compound, functional, remark, result
α-Ti3AlC2(0001) on a rhombohedral Bi2Se3(0001) substrate, r2SCAN+rVV10 with HSE06 band edges, this method failed a lab check: a barrier's change between two metals on one substrate, φ_Bp 0.823 eV
"crystalline Ta/HfSiO4, with 4.5 interfacial O atoms per nm²", r2SCAN with HSE06 band edges, a learned potential made the glass; doubtful, φ_Bp 4.561 eV
V3Be/HfO2, r2SCAN with HSE06 band edges, a learned potential made the glass; doubtful, φ_Bp 4.059 eV
"epitaxial BaO on Si(001), with 4 added O atoms", r2SCAN with HSE06 band edges, this method failed its lab check, valence band offset ΔE_v (positive if lower in the insulator) 0.82 eV; IPE barrier Φ_e 2.32 eV
"crystalline TaC/ZrO2, with 2 interfacial O atoms per nm²", r2SCAN with HSE06 band edges, a learned potential made the glass; doubtful, φ_Bp 3.386 eV
antiperovskite Ti3AlC(100) on a cubic CsPbCl3(100) substrate, r2SCAN+rVV10 with HSE06 band edges, this method failed a lab check: a barrier's change between two metals on one substrate, φ_Bp 1.28 eV
Ta0.8B0.2O2.3 gate dielectric on GaN, r2SCAN with hybrid band edges, a learned potential made the glass, valence band offset ΔE_v (positive if lower in the insulator) 1.215 eV
Zr0.7Sr0.3O1.24N0.31 gate dielectric on GaN, r2SCAN with hybrid band edges, a learned potential made the glass, valence band offset ΔE_v (positive if lower in the insulator) -0.166 eV
FeSc on amorphous Al2O3, r2SCAN with HSE06 band edges, a learned potential made the glass; doubtful, φ_Bp 4.90 eV
tetragonal NbP(001) on an orthorhombic BiVO4(010) substrate, r2SCAN+rVV10 with HSE06 band edges, this method failed a lab check: a barrier's change between two metals on one substrate, φ_Bp 2.91 eV
crystalline Ir3Zr/HfO2, r2SCAN with HSE06 band edges, a learned potential made the glass; doubtful, φ_Bp 3.416 eV
largely disordered Zn3Pt on amorphous Al2O3 with 2 O/nm² between them, r2SCAN with HSE06 band edges, a learned potential made the glass; doubtful, φ_Bp 3.957 eV
amorphous Si0.6Y0.4O1.54N0.17 on 4H-SiC, r2SCAN with hybrid band edges, a learned potential made the glass, valence band offset ΔE_v (positive if lower in the insulator) 2.092 eV
"largely disordered Al3Hf/HfO2, with 7 interfacial O atoms per nm²", r2SCAN with HSE06 band edges, a learned potential made the glass; doubtful, φ_Bp 4.545 eV
largely disordered Mg3Nb on amorphous Al2O3 with 4.5 O/nm² between them, r2SCAN with HSE06 band edges, a learned potential made the glass; doubtful, φ_Bp 5.233 eV
amorphous Zr0.8Al0.2O1.38N0.35 on GaN, r2SCAN with hybrid band edges, a learned potential made the glass, valence band offset ΔE_v (positive if lower in the insulator) 0.302 eV